DFT results

[r2SCAN+rVV10] indium monosulfide (No. 160): phonon free energy at 50 K = 25 meV atom⁻¹, phonon free energy at 100 K = 18 meV atom⁻¹, phonon free energy at 200 K = -8 meV atom⁻¹, phonon free energy at 298 K = -45 meV atom⁻¹, phonon free energy at 600 K = -201 meV atom⁻¹, phonon free energy at 1000 K = -469 meV atom⁻¹
[r2SCAN meta-GGA] KIn(TeO₃)₂ (No. 62): phonon free energy at 50 K = 57 meV atom⁻¹, phonon free energy at 100 K = 54 meV atom⁻¹, phonon free energy at 200 K = 40 meV atom⁻¹, phonon free energy at 298 K = 18 meV atom⁻¹, phonon free energy at 600 K = -88 meV atom⁻¹, phonon free energy at 1000 K = -285 meV atom⁻¹
[r2SCAN+rVV10] LaYTe3 (Cmcm): phonon free energy at 50 K = 18 meV atom⁻¹, phonon free energy at 100 K = 10 meV atom⁻¹, phonon free energy at 200 K = -19 meV atom⁻¹, phonon free energy at 298 K = -60 meV atom⁻¹, phonon free energy at 600 K = -231 meV atom⁻¹, phonon free energy at 1000 K = -518 meV atom⁻¹
[r2SCAN meta-GGA] Zr₂Pt₂AlSb (No. 122): phonon free energy at 50 K = 31 meV atom⁻¹, phonon free energy at 100 K = 28 meV atom⁻¹, phonon free energy at 200 K = 10 meV atom⁻¹, phonon free energy at 298 K = -20 meV atom⁻¹, phonon free energy at 600 K = -152 meV atom⁻¹, phonon free energy at 1000 K = -386 meV atom⁻¹
[r2SCAN+U] silver chromite (No. 13): phonon free energy at 50 K = 65 meV atom⁻¹, phonon free energy at 100 K = 64 meV atom⁻¹, phonon free energy at 200 K = 54 meV atom⁻¹, phonon free energy at 298 K = 37 meV atom⁻¹, phonon free energy at 600 K = -51 meV atom⁻¹, phonon free energy at 1000 K = -224 meV atom⁻¹
[r2SCAN meta-GGA] SrGaSbO₅ (No. 15): phonon free energy at 50 K = 68 meV atom⁻¹, phonon free energy at 100 K = 66 meV atom⁻¹, phonon free energy at 200 K = 57 meV atom⁻¹, phonon free energy at 298 K = 40 meV atom⁻¹, phonon free energy at 600 K = -47 meV atom⁻¹, phonon free energy at 1000 K = -218 meV atom⁻¹
[r2SCAN+rVV10] CaYBiSe₄ (No. 10): phonon free energy at 50 K = 23 meV atom⁻¹, phonon free energy at 100 K = 17 meV atom⁻¹, phonon free energy at 200 K = -7 meV atom⁻¹, phonon free energy at 298 K = -43 meV atom⁻¹, phonon free energy at 600 K = -197 meV atom⁻¹, phonon free energy at 1000 K = -460 meV atom⁻¹
[r2SCAN+rVV10] K₃AuSe₂ (No. 167): phonon free energy at 50 K = 19 meV atom⁻¹, phonon free energy at 100 K = 11 meV atom⁻¹, phonon free energy at 200 K = -18 meV atom⁻¹, phonon free energy at 298 K = -60 meV atom⁻¹, phonon free energy at 600 K = -230 meV atom⁻¹, phonon free energy at 1000 K = -516 meV atom⁻¹
[r2SCAN+U] rhodonite (MnSiO3) (P-1): phonon free energy at 50 K = 84 meV atom⁻¹, phonon free energy at 100 K = 83 meV atom⁻¹, phonon free energy at 200 K = 74 meV atom⁻¹, phonon free energy at 298 K = 60 meV atom⁻¹, phonon free energy at 600 K = -17 meV atom⁻¹, phonon free energy at 1000 K = -173 meV atom⁻¹
[r2SCAN+rVV10] BiSbS₃ (No. 62): phonon free energy at 50 K = 29 meV atom⁻¹, phonon free energy at 100 K = 24 meV atom⁻¹, phonon free energy at 200 K = 1 meV atom⁻¹, phonon free energy at 298 K = -32 meV atom⁻¹, phonon free energy at 600 K = -177 meV atom⁻¹, phonon free energy at 1000 K = -428 meV atom⁻¹
[r2SCAN meta-GGA] tau-boride Hf₃Ni₂₀B₆: phonon free energy at 50 K = 49 meV atom⁻¹, phonon free energy at 100 K = 47 meV atom⁻¹, phonon free energy at 200 K = 35 meV atom⁻¹, phonon free energy at 298 K = 14 meV atom⁻¹, phonon free energy at 600 K = -90 meV atom⁻¹, phonon free energy at 1000 K = -285 meV atom⁻¹
[r2SCAN+rVV10] ordered Mg₀.₂₅Hg₀.₂₅Zn₀.₅Se (No. 121): phonon free energy at 50 K = 27 meV atom⁻¹, phonon free energy at 100 K = 21 meV atom⁻¹, phonon free energy at 200 K = -3 meV atom⁻¹, phonon free energy at 298 K = -38 meV atom⁻¹, phonon free energy at 600 K = -188 meV atom⁻¹, phonon free energy at 1000 K = -446 meV atom⁻¹
[r2SCAN meta-GGA] thortveitite (Sc2Si2O7) (C2/m): phonon free energy at 50 K = 89 meV atom⁻¹, phonon free energy at 100 K = 88 meV atom⁻¹, phonon free energy at 200 K = 82 meV atom⁻¹, phonon free energy at 298 K = 70 meV atom⁻¹, phonon free energy at 600 K = 2 meV atom⁻¹, phonon free energy at 1000 K = -140 meV atom⁻¹
[r2SCAN meta-GGA] AgPt2Se3 (P-3m1): phonon free energy at 50 K = 26 meV atom⁻¹, phonon free energy at 100 K = 20 meV atom⁻¹, phonon free energy at 200 K = -3 meV atom⁻¹, phonon free energy at 298 K = -37 meV atom⁻¹, phonon free energy at 600 K = -186 meV atom⁻¹, phonon free energy at 1000 K = -443 meV atom⁻¹
[r2SCAN meta-GGA] Ba2Hf7O16 (R-3): phonon free energy at 50 K = 62 meV atom⁻¹, phonon free energy at 100 K = 61 meV atom⁻¹, phonon free energy at 200 K = 51 meV atom⁻¹, phonon free energy at 298 K = 33 meV atom⁻¹, phonon free energy at 600 K = -59 meV atom⁻¹, phonon free energy at 1000 K = -236 meV atom⁻¹
[r2SCAN meta-GGA] potassium tetrafluorozincate (No. 139): phonon free energy at 50 K = 37 meV atom⁻¹, phonon free energy at 100 K = 34 meV atom⁻¹, phonon free energy at 200 K = 18 meV atom⁻¹, phonon free energy at 298 K = -9 meV atom⁻¹, phonon free energy at 600 K = -132 meV atom⁻¹, phonon free energy at 1000 K = -354 meV atom⁻¹
[r2SCAN+U] MgNi₂IrO₆ (No. 146): phonon free energy at 50 K = 70 meV atom⁻¹, phonon free energy at 100 K = 69 meV atom⁻¹, phonon free energy at 200 K = 62 meV atom⁻¹, phonon free energy at 298 K = 48 meV atom⁻¹, phonon free energy at 600 K = -30 meV atom⁻¹, phonon free energy at 1000 K = -189 meV atom⁻¹
[r2SCAN meta-GGA] rubidium carbodiimide (No. 12): phonon free energy at 50 K = 72 meV atom⁻¹, phonon free energy at 100 K = 67 meV atom⁻¹, phonon free energy at 200 K = 48 meV atom⁻¹, phonon free energy at 298 K = 19 meV atom⁻¹, phonon free energy at 600 K = -105 meV atom⁻¹, phonon free energy at 1000 K = -323 meV atom⁻¹
[r2SCAN meta-GGA] YGaSi (No. 74): phonon free energy at 50 K = 36 meV atom⁻¹, phonon free energy at 100 K = 33 meV atom⁻¹, phonon free energy at 200 K = 16 meV atom⁻¹, phonon free energy at 298 K = -11 meV atom⁻¹, phonon free energy at 600 K = -137 meV atom⁻¹, phonon free energy at 1000 K = -362 meV atom⁻¹
[r2SCAN meta-GGA] zircon-type thorium orthosilicate: phonon free energy at 50 K = 79 meV atom⁻¹, phonon free energy at 100 K = 78 meV atom⁻¹, phonon free energy at 200 K = 70 meV atom⁻¹, phonon free energy at 298 K = 55 meV atom⁻¹, phonon free energy at 600 K = -25 meV atom⁻¹, phonon free energy at 1000 K = -183 meV atom⁻¹
[r2SCAN+rVV10] rhenium trioxide fluoride (No. 13): phonon free energy at 50 K = 75 meV atom⁻¹, phonon free energy at 100 K = 73 meV atom⁻¹, phonon free energy at 200 K = 62 meV atom⁻¹, phonon free energy at 298 K = 43 meV atom⁻¹, phonon free energy at 600 K = -47 meV atom⁻¹, phonon free energy at 1000 K = -221 meV atom⁻¹
[r2SCAN meta-GGA] SrTiGeO₅ (No. 14): phonon free energy at 50 K = 69 meV atom⁻¹, phonon free energy at 100 K = 67 meV atom⁻¹, phonon free energy at 200 K = 59 meV atom⁻¹, phonon free energy at 298 K = 42 meV atom⁻¹, phonon free energy at 600 K = -42 meV atom⁻¹, phonon free energy at 1000 K = -210 meV atom⁻¹
[r2SCAN meta-GGA] W₅Ge₃ (No. 140): phonon free energy at 50 K = 29 meV atom⁻¹, phonon free energy at 100 K = 25 meV atom⁻¹, phonon free energy at 200 K = 4 meV atom⁻¹, phonon free energy at 298 K = -27 meV atom⁻¹, phonon free energy at 600 K = -167 meV atom⁻¹, phonon free energy at 1000 K = -411 meV atom⁻¹
[r2SCAN+U] 6H-perovskite Ba₃NiRu₂O₉: phonon free energy at 50 K = 56 meV atom⁻¹, phonon free energy at 100 K = 54 meV atom⁻¹, phonon free energy at 200 K = 42 meV atom⁻¹, phonon free energy at 298 K = 22 meV atom⁻¹, phonon free energy at 600 K = -78 meV atom⁻¹, phonon free energy at 1000 K = -267 meV atom⁻¹